Simulation summary

Formula, Space group, Case, Method, Result
Ta2Ni3S8 (100) surface, "Pbam, no. 55", "terminated by S over Ni, S, S, Ta and S", r2SCAN, change in distance of the outermost S atoms from the slab midplane on relaxation 0.02 Å
SrMg6Zn2, "P4/mmm, no. 123", -, r2SCAN, interband contribution to ε2 at 0.5 eV 68; interband contribution to ε2 at 0.75 eV 49; interband contribution to ε2 at 1 eV 35; interband contribution to ε2 at 1.25 eV 35; interband contribution to ε2 at 1.5 eV 20; interband contribution to ε2 at 2 eV 17